Simulation summary

| Crystal | Symmetry | System | Method | Remark | Defect's donor level by HSE06, below the conduction-band bottom [eV] | Defect's acceptor level by HSE06, above the valence-band top [eV] | Defect's deepest level by HSE06, from the nearer band edge [eV] |
|---|---|---|---|---|---|---|---|
| HfO2 (hafnia) | Pca21, no. 29 | fluorine dopant on an oxygen site (FO) | the study of a defect in HSE06 (with r²SCAN's lattice and size correction) | - | 0.56 | 5.52 | 0.56 |
| Sm2As4O9 | P-1, no. 2 | tin dopant on an arsenic site (SnAs) | the study of a defect in HSE06 (with r²SCAN's lattice and size correction) | 4f levels left out | 2.78 | 1.71 | 1.71 |